Simulation summary

Task: estimate the DFT-r2SCAN result for Ge₂ZnS₂Te (P3m1) (remark: doubtful: it relaxed to a cell whose proportions differ from the given one's by over 8%; without LO-TO splitting).
Answer: top zone-centre optical mode 362 cm⁻¹